{"compound": "rhombohedral Sr6CdSn(BO3)6", "space_group": "R-3, No. 148", "method": "r2SCANh", "high-frequency dielectric constant": 2.99, "minimum optical phonon frequency at q = 0 [1/cm]": 85, "highest phonon frequency at Γ with the non-analytical term correction [1/cm]": 1386}
{"compound": "trigonal CaTaSbO6", "space_group": "P-31c, No. 163", "method": "HSE06", "high-frequency dielectric constant": 3.55, "index of refraction (n)": 1.88, "refractive index anisotropy (Δn)": 0.260, "reflectance in the transparent region below the gap": 0.094, "electronic polarisability [Å³ per formula unit]": 13.2}